Computed values

Sr2IrRuFe2Ge4 [C222]
functional: PBEsol+DMFT
electronic heat capacity coefficient γ: 76.81 mJ/(mol K²)

CoNiAgIr [Pmm2], -0.5% uniaxial strain along [010]
functional: PBEsol+DMFT
electronic heat capacity coefficient γ: 60.92 mJ/(mol K²)

Nb3CN2 [Ima2]
functional: PBEsol+DMFT
electronic heat capacity coefficient γ: 3.588 mJ/(mol K²)

TaCo [P4/mmm]
functional: PBEsol+DMFT
electronic heat capacity coefficient γ: 5.942 mJ/(mol K²)

Cr3Si [Fm-3m]
functional: PBEsol+DMFT
electronic heat capacity coefficient γ: 16.460 mJ/(mol K²)

Hf2FeCo6 [C2/m], +3% biaxial strain in the (010) plane
functional: PBEsol+DMFT
electronic heat capacity coefficient γ: 113.94 mJ/(mol K²)

(101) BaYCo4P4 surface [P4/mmm], 3.5 Å film
functional: PBEsol+DMFT
electronic heat capacity coefficient γ: 66.42 mJ/(mol K²)

TiGeSi [C2/c]
functional: PBEsol+DMFT
electronic heat capacity coefficient γ: 2.937 mJ/(mol K²)